DFT results

DFT-LDA predicts that Zn4S3O in P-43m has an alloy formation enthalpy from the F-43m parent compounds ZnS and ZnO of 72.93 meV per atom.